- TlV4O8 (Cm, No. 8): r2SCAN+U net magnetization 0.39 T
- La2NiAuN (P4/mmm, No. 123): r2SCAN meta-GGA CIE 1976 lightness 78, a* (CIELAB colour) -3, b* value 7, chroma C* 8
- ZnGaCl4 (P-1, No. 2): r2SCAN with spin–orbit coupling spin-orbit-induced spin splitting in the valence band 0.00 meV, k-linear spin-splitting coefficient of the valence band 0.00 eV Å, CB spin splitting 0.00 meV, linear spin-splitting coefficient of the conduction band 0.00 eV Å
- C12H20S6 (I4_1/a, No. 88): r2SCAN+rVV10 conduction-band effective mass 4.20 mₑ
- Hf9Mo4P (P6_3/mmc, No. 194): r2SCAN meta-GGA per-atom electron population of the occupied Hf(5d) states 3.0, mean energy of the filled hafnium 5d states measured from the Fermi level -1.88 eV, per-atom electron population of the occupied Mo(4d) states 5.3, mean energy of the filled molybdenum 4d states measured from the Fermi level -2.21 eV, per-atom electron population of the occupied P(3p) states 3.8, mean energy of the filled phosphorus 3p states measured from the Fermi level -4.49 eV
- Hf3VCN3 (I4mm, No. 107): r2SCAN meta-GGA (remark: not the ground state) cell volume per atom 11.4 Å³/atom
- Rb2CaCl4 (I4/mmm, No. 139): v2-sregTM hole effective mass mh* harmonically averaged over directions 2.663 mₑ
- MgAgTe2 (Amm2, No. 38): DFT-LDA formation enthalpy -0.37 eV/atom
- Sc2TiS4 (C2/m, No. 12): r2SCAN meta-GGA energy above the hull (EAH) 56 meV/atom, cohesive energy 5.49 eV/atom, theoretical density 3.19 g/cm^3
- Ba2Ca4Se5S (C2, No. 5): SOGGA cell volume per atom 28.0 Å³/atom
- CdZnS2 (Pna2_1, No. 33), substitutional Al impurity at the Zn site (Al_{Zn}), at the chemical potential limit most favorable to the defect: r2SCAN with HSE06 band edges formation energy E_f of the defect with charge +1 for a Fermi level at the top of the valence band -1.96 eV, formation energy E_f of the defect with charge 0 for a Fermi level at the top of the valence band 0.70 eV
- ZrTi4Se10 (P-3m1, No. 164), at 1 GPa: DFT-LDA calculated band-gap energy 0.00 eV